First-principles data

Within r2SCAN meta-GGA, Mg2Mn2NiAs3 in P63/mmc, No. 194 is found to have a conventional cell volume of 289.0 Å³, a number of formula units Z of 2 and a volume per atom of 18.06 Å³.
Within GGA-PBEsol, BaLa2SnO6 in R3, No. 146 is found to have a conventional cell volume (hexagonal axes) of 498.4 Å³, a number of atoms in the cell of 30 and a volume per atom of 16.61 Å³.
Within r2SCAN meta-GGA, CsRbTlAlS4 in C2/c is found to have a conventional cell volume of 1927 Å³ and a number of formula units Z of 8.
Within HSE06 hybrid DFT, Ca2NH in P-3m1, No. 164 is found to have a conventional cell volume (4 atoms) of 65.31 Å³.
Within AM05, double perovskite Sr2AlNbO6 is found to have a conventional cell volume (Z = 4) of 468.8 Å³.
Mg2BiI in I-42d, No. 122 was studied in GGA-PBE, where its conventional cell volume (16 atoms) equals 619.2 Å³ and its volume per atom equals 38.70 Å³.
Within r²SCAN+rVV10, TiClF3 in P63/m is found to have a conventional cell volume (30 atoms) of 493.8 Å³.
Within GGA-PBEsol, CsLiI2 in P4/nmm, No. 129 is found to have a conventional cell volume (8 atoms) of 318.1 Å³ and a volume per atom of 39.77 Å³.